First-principles data

HgSb2Se4 (space group No. 12) by r2SCAN+rVV10 => shortest Hg–Se bond length 2.48 Å, shortest Sb–Se bond length 2.61 Å